compound  method  result
bct indium(101)/rhombohedral molybdenum diboride (01-12) interface, fit 4  r2SCAN+rVV10  work of separation per unit area 2.46 J/m2; shortest interfacial contact distance 2.37 Å; ΔΦ (film relative to the substrate) -0.276 eV
cubic boron arsenide (110)/orthorhombic silver sulfate (111) interface, fit 2  r2SCAN+rVV10  work of separation per unit area 1.11 J/m2; shortest interfacial contact distance 1.47 Å; interface dipole (ID) 0.552 eV